According to GGA-PBEsol, UWC2 (No. 62) has a conventional cell volume (Z = 4) of 195.6 Å³. According to GGA-PBEsol, ordered Cs0.5Na0.5LiSe (No. 99) has a conventional cell volume of 155.0 Å³ and a number of atoms in the cell of 6. At the MACE-MPA-0 (machine-learned potential) level, MgZr3C (Pm-3m) shows a conventional cell volume of 96.79 Å³ and a number of atoms in the cell of 5. According to PET-MAD-S 1.6 (machine-learned potential), MgZn3O4 (No. 215) has a conventional cell volume of 94.42 Å³ and a number of formula units Z of 1. At the rev-vdW-DF2 level, As2Ga2S3Te3 (No. 160) shows a conventional cell volume (hexagonal axes) of 701.7 Å³ and a number of formula units Z of 3. At the GGA-PBEsol level, ordered Mg0.25Cd0.75Se0.25S0.75 (No. 38) shows a conventional cell volume (16 atoms) of 400.9 Å³. At the SevenNet-l3i5 (machine-learned potential) level, La2Pt3MnSi4 (No. 115) shows a conventional cell volume (Z = 1) of 181.5 Å³. According to r²SCAN+U, Ca2MnNbO6 (No. 11) has a conventional cell volume (20 atoms) of 235.6 Å³.